Calculations on rocksalt neptunium monophosphide with GGA-PBEsol yield a minority-spin electron-phonon coupling constant λ of 0.19 and a minority-spin transport electron-phonon coupling constant of 0.20.

Calculations on tetragonal Au$_{4}$Sc (space group I4/m) with PBEsol + spin-orbit coupling yield an electron-phonon coupling strength of 0.18, a Σλ_ν/λ for the three lowest phonon branches (ν = 1–3) of 29 %, a superconducting transition temperature of 0.00 K, an anisotropic superconducting transition temperature of 0.00 K, a phonon-enhanced Sommerfeld coefficient of 3.9 mJ/(K² mol of formula units) and a sum of the spin-up and spin-down DOS at the Fermi energy of 0.28 per eV per atom.

With r²SCAN, we obtain for tetragonal AuRhMg$_{2}$ (space group P4/mmm) an electron-phonon coupling strength of 0.15, a Σλ_ν/λ for the three lowest phonon branches (ν = 1–3) of 53 %, a superconducting transition temperature of 0.00 K, an anisotropic superconducting transition temperature of 0.00 K, a phonon-enhanced Sommerfeld coefficient of 2.7 mJ/(K² mol of formula units) and a sum of the spin-up and spin-down DOS at the Fermi energy of 0.25 per eV per atom.

Calculations on δ-Ga$_{3}$Ni$_{5}$ with r²SCAN yield an electron-phonon coupling strength of 0.18, a Σλ_ν/λ for the three lowest phonon branches (ν = 1–3) of 24 %, a superconducting transition temperature of 0.00 K, an anisotropic superconducting transition temperature of 0.00 K, a phonon-enhanced Sommerfeld coefficient of 10 mJ/(K² mol of formula units) and a sum of the spin-up and spin-down DOS at the Fermi energy of 0.47 per eV per atom.

With PBEsol + spin-orbit coupling, we obtain for tetragonal SnPd$_{5}$P (space group P4/mmm) an electron-phonon coupling strength of 0.32, a Σλ_ν/λ for the three lowest phonon branches (ν = 1–3) of 37 %, a superconducting transition temperature of 0.00 K, an anisotropic superconducting transition temperature of 0.00 K, a phonon-enhanced Sommerfeld coefficient of 9.0 mJ/(K² mol of formula units) and a sum of the spin-up and spin-down DOS at the Fermi energy of 0.41 per eV per atom.

With r²SCAN, we obtain for hexagonal Bi$_{3}$CuZr$_{5}$ (space group P6$_{3}$/mcm) an electron-phonon coupling strength of 0.32, a Σλ_ν/λ for the three lowest phonon branches (ν = 1–3) of 14 %, a superconducting transition temperature of 0.00 K, an anisotropic superconducting transition temperature of 0.00 K, a phonon-enhanced Sommerfeld coefficient of 13 mJ/(K² mol of formula units) and a sum of the spin-up and spin-down DOS at the Fermi energy of 0.46 per eV per atom.

With GGA-PBEsol, we obtain for hexagonal Mn$_{2}$Ge (space group P$\bar{6}$2m) a minority-spin electron-phonon coupling constant λ of 0.29 and a minority-spin transport electron-phonon coupling constant of 0.29.

With r²SCAN, we obtain for Hf2Se (space group P63/mmc) an electron-phonon coupling strength of 0.26, a Σλ_ν/λ for the three lowest phonon branches (ν = 1–3) of 48 %, a superconducting transition temperature of 0.00 K, an anisotropic superconducting transition temperature of 0.00 K, a phonon-enhanced Sommerfeld coefficient of 3.3 mJ/(K² mol of formula units) and a sum of the spin-up and spin-down DOS at the Fermi energy of 0.37 per eV per atom.

Calculations on ZrTiSbP (space group P63mc) with PBEsol + spin-orbit coupling yield an electron-phonon coupling strength of 0.13, a Σλ_ν/λ for the three lowest phonon branches (ν = 1–3) of 16 %, a superconducting transition temperature of 0.00 K, an anisotropic superconducting transition temperature of 0.00 K, a phonon-enhanced Sommerfeld coefficient of 3.0 mJ/(K² mol of formula units) and a sum of the spin-up and spin-down DOS at the Fermi energy of 0.28 per eV per atom.